{"formula": "Co4 Ni3", "sg": "P6_3/m, hexagonal", "xc": "r2SCAN", "resistivity times mean free path along worst axis [×10⁻¹⁶ Ω m²]": 10.1, "spin polarisation of current [%]": 86}
{"formula": "Bi7 Sm3", "sg": "Immm, orthorhombic", "xc": "r²SCAN+rVV10", "energy of formation [eV per atom]": -0.69}
{"formula": "Mg3 S1 Se2", "sg": "Cc, monoclinic", "case": "Se vacancy, Wyckoff position 4a (0.38, 0.08, 0.13)", "xc": "r²SCAN+rVV10 with HSE06 band edges", "transition level above valence band (+2/+1) [eV]": 1.98, "transition level below conduction band (+2/+1) [eV]": 1.87, "transition level above valence band (+1/0) [eV]": 2.04, "transition level below conduction band (+1/0) [eV]": 1.81, "transition level above valence band (0/-1) [eV]": 3.82, "transition level below conduction band (0/-1) [eV]": 0.03}
{"formula": "Ca2 In12 Pd7", "sg": "P-6, hexagonal", "xc": "r2SCAN", "states at the Fermi level [per eV per atom]": 0.34}